First-principles data

With DFT (LDA), we obtain for NaKTl2Br4 (Cmmm, #65) a ΔE_mix vs. Cmmm NaTl3Br4 and Cmmm NaK3Br4 of -0.476 meV/atom.